r2SCAN+rVV10 predicts that Ca2 P2 S6 (space group R$\bar{3}$) has a C$_{15}$ of 3.8 GPa. r2SCAN+rVV10 gives amorphous silicon boron oxynitride (B/(Si+B) = 0.4, N/(N+O) = 0.39) (remark: a learned potential made the glass) a density (d) of 2.345 g/cm^3, an elastic modulus of 99.237 GPa, a cation coordination number (mean) of 3.564, a mean bond distance of 1.590 Å and a formation energy per atom of -2.006 eV atom⁻¹. r²SCAN gives Cr2 Li1 O8 Sc1 (space group I$\bar{4}$m2) a m$_{n}$* parallel to the (001) plane of 1.1 m₀ and an electron effective mass along the c axis of 1.1 m₀. r2SCAN+rVV10 gives Bi1 In4 Na1 S8 (space group R3m) a hole effective mass m$_{h}$* in the (001) plane of 1.9 m₀ and an effective hole mass along the crystallographic c axis of 0.79 m₀. r²SCAN predicts that Ga1 Hf1 Pd1 Rh1 (space group F$\bar{4}$3m) has a wavelength of the dip in reflectivity of 610 nm and a reflectivity at the bottom of the spectral dip of 33 %. r2SCAN+SOC gives Ba1 Mg1 Sb2 Sr1 (space group Cmc2$_{1}$) (remark: The undoped crystal's own electrons and holes change the coefficient by 10 μV/K or more up to 10¹⁸ per cm³ at 900 K, and the second set's often at heavier doping and lower temperature too. Those values hang on the gap, and on giving electrons and holes the same relaxation time. r2SCAN usually makes a gap too narrow. HSE06 gives these bands a gap of 0.86 eV) a number density of carriers of each sign without doping at 600 K of 2.1e+16 cm^-3 and a number density of carriers of each sign without doping at 900 K of 4.6e+17 cm^-3. r2SCAN+rVV10 gives Mn2 S6 Ta1 (space group C2/m) a unit cell dimension a of 13.04 Å, a lattice parameter b of 3.353 Å and a c-axis lattice parameter of 8.084 Å. r²SCAN predicts that ZnSbF7 (space group Imma) has an electron Fröhlich parameter α$_{e}$ of 5.18, an electron polaron binding energy of 210 meV, an electron polaron mass of 3.2 m₀, a Fröhlich polaron coupling constant for holes of 8.93 and an averaged LO-phonon energy E$_{LO}$ of 38 meV. GGA-PBEsol predicts that K1 Ru1 Se2 (space group R3m) has a Debye temperature from elastic constants of 254.3 K. r2SCAN+U gives Cu2 F9 K3 Zn1 (space group C2) a magnitude of e²qQ/h at the Zn site of 2.14 MHz and a highest-frequency Zn NQR line of 0.565 MHz. AM05 predicts that ordered GaTe$_{0.5}$S$_{0.5}$ (space group P4/mmm) has a mean atomic volume of 21.6 Å^3/atom. r²SCAN gives half-Heusler ScPdBi a formation enthalpy of -0.91 eV atom⁻¹. r²SCAN gives Ba2 Ni1 Pt4 Sb3 (space group P$\bar{4}$m2) a Ni spin moment magnitude (with SOC) of 1.00 Bohr magnetons. r2SCAN+rVV10 gives trigonal PtSe$_{2}$(0001) on a tetragonal Hf$_{2}$Si(101) substrate an ideal work of separation of 1.96 J/m², a minimum interfacial distance of 2.43 Å and a V$_{CPD}$ of 1.44 eV. r²SCAN predicts that lead perrhenate (PbRe$_{2}$O$_{8}$) (space group P31m) has a NN Re–O separation of 1.71 Å and a NN Pb–O separation of 2.45 Å. r2SCAN+rVV10 predicts that K1 Sb2 Se4(0 1 1) surface (space group P$\bar{1}$) (outermost layer Se, subsurface Se and K) has a γ$_{surf}$ of 0.27 J/m². r2SCAN+rVV10 gives AgV4S8 (space group Pm) a d ln M/d ln V of 1.69 and a bulk modulus B of 48.8 GPa. r2SCAN+rVV10 predicts that ordered Cs$_{1.5}$Rb$_{0.5}$MoS$_{4}$ (space group P$\bar{3}$m1) has an energy above the hull (EAH) of 65 meV per atom, an atomisation energy per atom of 3.95 eV atom⁻¹ and a theoretical density of 3.24 g/cm^3. r2SCAN+rVV10 gives Be1 Mg1 Te2 (space group I$\bar{4}$2d) a mean atomic volume of 27.4 Å^3/atom. r2SCAN+rVV10 gives Np1 Rb1 Se2 (space group R$\bar{3}$m) an EFG V$_{zz}$ (Rb) of -4.49 ×10²¹ V/m², a (V$_{xx}$ − V$_{yy}$)/V$_{zz}$ at the Rb site of 0.02, a magnitude of e²qQ/h at the Rb site of 14.5 MHz, a highest-frequency Rb NQR line of 7.24 MHz, an EFG V$_{zz}$ (Se) of -0.37 ×10²¹ V/m² and a (V$_{xx}$ − V$_{yy}$)/V$_{zz}$ at the Se site of 0.00. r²SCAN gives Ba1 N4 Sr2 W1 (space group Pmn2$_{1}$) a calculated direct band gap with SOC of 2.53 eV. r²SCAN gives Ta2Nb10RhAu3 (space group Pmmm) a ⟨V$_{Bader}$⟩(Ta) of 16.5 Å³, a ⟨V$_{Bader}$⟩(Nb) of 15.9 Å³, a ⟨V$_{Bader}$⟩(Rh) of 20.9 Å³ and a ⟨V$_{Bader}$⟩(Au) of 22.7 Å³. r2SCAN+U predicts that magnesium ferrite (MgFe$_{2}$O$_{4}$) (space group Cmcm) has an energy above the hull (EAH) of 100 meV per atom and a theoretical density of 4.86 g/cm^3. When MgFe2O4 (spinel, Fd-3m) is measured, the density is 4.52 g/cm³ (given as specific gravity). r2SCAN+rVV10 predicts that Sb1 Se1 (space group Cmce) has a formation enthalpy of -0.23 eV atom⁻¹. r2SCAN+rVV10 predicts that Rb2HgTeS (space group P21/m) has an energy above the hull (EAH) of 25 meV per atom, an atomisation energy per atom of 2.53 eV atom⁻¹, a theoretical density of 4.67 g/cm^3 and a formation enthalpy with spin-orbit coupling of -0.941 eV atom⁻¹. r2SCAN+rVV10 predicts that Cu2 Mn1 Si1 Te4 (space group I$\bar{4}$2m) has a Mn spin moment magnitude (with SOC) of 4.33 Bohr magnetons. r2SCAN+U predicts that GaVF4 (space group C2/c) has an effective density of states in the valence band at 300 K of 3.1e+20 cm^-3, a spacing between the uppermost valence band and the next one of like spin of 0.00 eV and an absolute VBM↑–VBM↓ separation of 0.02 eV. HSE predicts that K2Te2 (space group P-62m) has a calculated E$_{gap}$ of 0.96 eV. r²SCAN gives Li3 Pu1 S4 (space group P2/c) a calculated direct gap E$_{g}$^dir of 0.41 eV and a calculated fundamental gap including spin–orbit effects of 0.46 eV. PET-OMAD-S (machine-learned potential) predicts that N5 Sr2 W2 (space group C2/m) has a compression modulus of 115 GPa. r2SCAN+rVV10 predicts that In1 La1 Sb1 (space group P4/nmm) (non-spin-polarized) has a theoretical density of 6.65 g/cm^3, an atomisation energy per atom of 4.19 eV atom⁻¹ and a N(E$_{F}$) of 0.314 per eV per atom. rVV10 gives InGa2TeSSe (space group Cm) an isotropic shear modulus μ (Hill approximation) of 13.00 GPa, a VRH Young's modulus of 33.24 GPa, a highest Γ-point phonon frequency of the simulation cell of 298.3 cm⁻¹, an excess enthalpy over a mechanical mixture of Cm InGa$_{2}$Te$_{2}$Se and Cm InGa$_{2}$S$_{2}$Se of 10.35 meV per atom and a ν$_{VRH}$ of 0.279.